Q: What does r²SCAN give for Ca4MgCu [F-43m, cubic]?
A: The g(EF) is 0.94 per eV per atom.

Task: estimate the r²SCAN result for YMgZn5 [Pnma, orthorhombic].
Answer: g(EF) 0.34 per eV per atom